Computed values

Q: What does r2SCAN give for B₂H₁₂Sr₃ (space group No. 71)?
A: The mass density is 2.67 g/cm3, the decomposition energy (negative if stable) is 6 meV/atom and the cohesive energy is 3.20 eV/atom.

Q: What does r2SCAN give for MAX-phase CGeTi₂ ([0001] axis strained uniaxially by -1.5%)?
A: The atomic volume is 13 Å3/atom.